{"compound": "CsTlTi2O5", "space_group": "P21/c", "method": "DFT-r2SCAN", "unit-cell volume [Å³]": 654.8, "number of formula units Z": 4}
{"compound": "ZrTa5Au2", "space_group": "P-4m2", "method": "DFT-PBEsol", "volume of the conventional unit cell (8 atoms) [Å³]": 142.2}
{"compound": "CuInTe2", "space_group": "I-42d", "method": "DFT-HSE06", "unit-cell volume (Z = 4) [Å³]": 489.6, "volume per atom [Å³]": 30.60}
{"compound": "orthorhombic HCdOF", "space_group": "#31", "method": "DFT-HSE06", "volume of the unit cell [Å³]": 93.83, "number of formula units Z": 2}
{"compound": "monoclinic Rb4GeP4S12", "space_group": "#15", "method": "AM05", "cell volume [Å³]": 2559, "number of atoms in the cell": 84, "volume per atom [Å³]": 30.46}
{"compound": "rhombohedral In2CS", "space_group": "#160", "method": "PET-MAD-S 1.6 (machine-learned potential)", "unit cell volume (hexagonal axes, Z = 3) [Å³]": 250.8}
{"compound": "tetragonal AlGa4Sb5", "space_group": "#119", "method": "PET-OMAD-S (machine-learned potential)", "unit cell volume [Å³]": 572.8, "number of formula units Z": 2, "volume per atom [Å³]": 28.64}
{"compound": "cubic AlLiCs2Cl6", "space_group": "#225", "method": "r2SCAN+rVV10", "unit cell volume [Å³]": 997.6, "number of atoms in the cell": 40, "volume per atom [Å³]": 24.94}
{"compound": "monoclinic LiNbO3 (LN)", "space_group": "#15", "method": "DFT-r2SCAN", "conventional cell volume (Z = 8) [Å³]": 480.4}
{"compound": "orthorhombic Ta3GeC", "space_group": "#63", "method": "DFT-r2SCAN", "volume of the unit cell [Å³]": 290.6, "number of formula units Z": 4, "volume per atom [Å³]": 14.53}
{"compound": "SnGaSiN3", "space_group": "Cc", "method": "MACE-MPA-0 (machine-learned potential)", "conventional cell volume [Å³]": 315.9, "number of atoms in the cell": 24}
{"compound": "β-HGaO2", "method": "DFT-PBEsol", "cell volume V [Å³]": 62.72, "number of atoms in the cell": 8}
{"compound": "InB5N3Sb3", "space_group": "C2", "method": "PET-MAD-S 1.6+D3(BJ) (machine-learned potential)", "unit cell volume [Å³]": 444.2, "number of formula units Z": 2, "volume per atom [Å³]": 18.51}
{"compound": "triclinic Au5AsS4", "space_group": "#2", "method": "PET-MAD-S 1.6 (machine-learned potential)", "unit cell volume [Å³]": 206.9, "number of formula units Z": 1}
{"compound": "Ca3Pd7Al2", "space_group": "R-3m", "method": "DFT-r2SCAN", "volume of the unit cell (hexagonal axes) [Å³]": 661.7, "number of formula units Z": 3, "volume per atom [Å³]": 18.38}
{"compound": "rhombohedral ScCa2SbO6", "space_group": "#146", "method": "r2SCANh", "cell volume (hexagonal axes) [Å³]": 368.4, "number of atoms in the cell": 30}